DFT results

Q: What does r²SCAN+rVV10 shifted to the HSE06 gap give for C$_{10}$H$_{10}$F$_{6}$N$_{2}$PPd (#2)?
A: The long-wavelength refractive index is 1.83, the electronic contribution to the dielectric constant is 3.36, the refractive index at 589 nm is 1.96, the birefringence in the long-wavelength limit is 0.330, the birefringence at 589 nm is 0.527 and the photon energy at which the direct absorption coefficient reaches 1 μm⁻¹ is 2.55 eV.

Q: What does r²SCAN shifted to the HSE06 gap give for NaPdInF$_{6}$ (#163)?
A: The long-wavelength refractive index is 1.51, the electronic contribution to the dielectric constant is 2.28, the refractive index at 589 nm is 1.52, the birefringence in the long-wavelength limit is 0.050, the birefringence at 589 nm is 0.054 and the V-number is 55.